First-principles data

## Ti2SrRaO6 (Cmc2_1)
DFT (r2SCAN) results
theoretical least direct gap: 3.28 eV